PBE with independent particles and HSE06's gap, at 589 nm gives NbLaN₂S [P4mm, No. 99] (gap: HSE06, wavelength: 589, thickness: 500) (remark: on HSE06's gap) a refractive index at 589 nm of 3.63 and a birefringence at 589 nm of 0.678.
r2SCAN+rVV10 with independent particles and HSE06's gap, at 589 nm gives Sc₂ZnS₄ thiospinel (gap: HSE06, wavelength: 589, thickness: 500) a refractive index at 589 nm of 2.74 and a birefringence at 589 nm of 0.000.